[r²SCAN] Rh2SnP in Pmmn, No. 59: electronic DOS at the Fermi energy = 0.43 per eV per atom
[r²SCAN] Ba3ScZr2O9 in P-3m1, No. 164: electronic DOS at the Fermi energy = 0.36 per eV per atom
[r²SCAN] Sc4Zn3Si in R-3m, No. 166: electronic DOS at the Fermi energy = 0.65 per eV per atom
[r²SCAN] LaAuSn in P63mc: electronic DOS at the Fermi energy = 0.11 per eV per atom